Compound & Symmetry & System & Functional & Calculated lowest direct band-gap energy E_dir [eV] & experiment \\
\hline
C23H11F5O2S2 & P-1 & - & DD-r²SCANH & 2.998 & - \\
CdPb4S4Se & R3m & +0.75% uniaxial strain along [11-20] & GW (G0W0 from r²SCAN) & 0.939 & - \\
Mg2SeTe & P3m1 & - & HSE & 2.633 & - \\
Ag3AuS2 & R32 & - & vdW-DF3-opt2 & 1.413 & - \\
WInO₄(001) & P2₁/c, #14 & 10.6 Å thick film & MS1 & 1.789 & - \\
LiNO3 & R-3c & - & GGA-PBEsol & 3.390 & - \\
LiGaTe₂ & P3m1, #156 & keeping the LiAlTe₂ lattice & HSE03 & 0.851 & unstrained LiGaTe2 (chalcopyrite, I-42d): band gap 2.31 eV \\
AgInSnTe4 & I-4 & - & r²SCAN+rVV10 & 0.982 & - \\